Calculated properties

## rhombohedral Sc3VO6 (R-3, #148)
r2SCAN+U results
remark: the magnetic order is undecided
magnetic moment: 2.0 μB/formula unit